- GaAs(110)/Re interface: r2SCAN with HSE06 band edges (remark: this method failed a lab check: a barrier's change between two contacts on one III–V crystal; this method failed a lab check: a barrier's change between two nitrides or other such compounds on Si or Ge) n-type SBH 0.39 eV, p-type SBH 0.84 eV; vs experimental value: Re on GaAs: Schottky barrier for electrons = 0.87 eV (film, 1e+16 carriers per cm³, MOCVD-grown GaAs, metal deposited in UHV, I-V)
- Cu(001)/HfO$_2$(210) (polar orthorhombic hafnia type): r2SCAN+rVV10 with HSE06 band edges n-type SBH 2.69 eV
- P42/mnm MoO2(001) on P-6m2 InSe(0001): r2SCAN+rVV10 with HSE06 band edges (remark: this method failed a lab check: a barrier's change between two metals on one substrate) n-type SBH -0.260 eV, p-type SBH 1.36 eV
- GaN/P$_{0.7}$Al$_{0.3}$O$_{1.89}$N$_{0.21}$ interface: r2SCAN with hybrid band edges (remark: a learned potential made the glass; this method failed a lab check: barrier for electrons) electron injection barrier 4.44 eV
- AlN(10-10)/RhSi interface: r2SCAN with HSE06 band edges (remark: this method failed its lab check) n-type SBH 2.58 eV, p-type SBH 3.02 eV
- hexagonal Tc(10-11)/cubic MgAl$_2$O$_4$(111): r2SCAN+rVV10 with HSE06 band edges (remark: this method failed a lab check: a barrier's change between two metals on one substrate) n-type SBH 3.10 eV, p-type SBH 4.17 eV
- 1L ZrNCl supported on Tl(0001): r2SCAN+rVV10 with HSE06 band edges (remark: this method failed a lab check: a barrier's change between two contacts, against spectra) n-type SBH 0.118 eV, p-type SBH 2.763 eV
- Co on In2AsP(001): r2SCAN with HSE06 band edges (remark: this method failed a lab check: a barrier's change between two contacts on one III–V crystal; this method failed a lab check: a barrier's change between two nitrides or other such compounds on Si or Ge) n-type SBH 0.02 eV, p-type SBH 0.73 eV
- β-Ga$_2$O$_3$(001)/Ni$_2$Ga$_3$ interface: r2SCAN with HSE06 band edges (remark: this method failed its lab check) n-type SBH 0.75 eV, p-type SBH 3.44 eV
- InP(001)/MgB$_2$ interface: r2SCAN with HSE06 band edges (remark: this method failed its lab check) n-type SBH 0.08 eV, p-type SBH 1.25 eV
- CsCl-type NdCd(110)/orthorhombic Sr$_2$PdO$_3$(001): r2SCAN+rVV10 with HSE06 band edges (remark: this method failed a lab check: a barrier's change between two metals on one substrate; 4f levels left out) n-type SBH 0.39 eV, p-type SBH 1.64 eV
- tetragonal MoO$_2$(100)/rhombohedral PrAlO$_3$(10-14): r2SCAN+rVV10 with HSE06 band edges (remark: this method failed a lab check: a barrier's change between two metals on one substrate; 4f levels left out) n-type SBH 2.06 eV, p-type SBH 3.39 eV
- NaCl-type NdTe(100)/rhombohedral In$_6$WO$_{12}$(11-20): r2SCAN+rVV10 with HSE06 band edges (remark: this method failed a lab check: a barrier's change between two metals on one substrate; 4f levels left out) n-type SBH -0.29 eV, p-type SBH 4.01 eV
- cubic V$_3$Sb(100)/cubic ScN(100): r2SCAN+rVV10 with HSE06 band edges (remark: this method failed a lab check: a barrier's change between two metals on one substrate) n-type SBH 0.06 eV, p-type SBH 0.87 eV
- hexagonal Ru$_7$B$_3$(11-20)/cubic BAs(110): r2SCAN+rVV10 with HSE06 band edges (remark: this method failed a lab check: a barrier's change between two metals on one substrate) n-type SBH 1.29 eV, p-type SBH 0.46 eV
- GaN(0001)/RuB$_2$ interface: r2SCAN with HSE06 band edges (remark: this method failed its lab check) n-type SBH 1.41 eV, p-type SBH 1.74 eV
- P63mc MoN(11-20) on Fm-3m K2Te(111): r2SCAN+rVV10 with HSE06 band edges (remark: this method failed a lab check: a barrier's change between two metals on one substrate) n-type SBH 0.473 eV, p-type SBH 2.31 eV
- 1L WS$_2$ supported on TiN(100): r2SCAN+rVV10 with HSE06 band edges (remark: this method failed a lab check: a barrier's change between two contacts, against spectra) n-type SBH 0.137 eV, p-type SBH 1.93 eV
- hexagonal Mo$_2$GaC(0001)/rocksaline MgMoN$_2$(10-10): r2SCAN+rVV10 with HSE06 band edges (remark: this method failed a lab check: a barrier's change between two metals on one substrate) n-type SBH 1.42 eV, p-type SBH -0.14 eV
- Cmcm YSi(001) on P63mc CdS(10-10): r2SCAN+rVV10 with HSE06 band edges (remark: this method failed a lab check: a barrier's change between two metals on one substrate) n-type SBH -0.04 eV, p-type SBH 2.23 eV
- hexagonal Ti(0001)/tetragonal InGaSb$_2$(100) [zincblende (110)]: r2SCAN+rVV10 with HSE06 band edges (remark: this method failed a lab check: a barrier's change between two metals on one substrate) n-type SBH -0.12 eV, p-type SBH 0.23 eV
- tetragonal MoO$_2$(100)/PbFCl-type CaHBr(001): r2SCAN+rVV10 with HSE06 band edges (remark: this method failed a lab check: a barrier's change between two metals on one substrate) n-type SBH 3.99 eV, p-type SBH 1.17 eV
- trigonal SiTe$_2$(0001)/cubic Li$_2$Te(111): r2SCAN+rVV10 with HSE06 band edges (remark: this method failed a lab check: a barrier's change between two metals on one substrate) n-type SBH 2.90 eV, p-type SBH 0.0233 eV
- Fm-3m Cu(111) on Pnnm CaBr2(010): r2SCAN+rVV10 with HSE06 band edges (remark: this method failed a lab check: a barrier's change between two metals on one substrate) n-type SBH 2.77 eV, p-type SBH 3.12 eV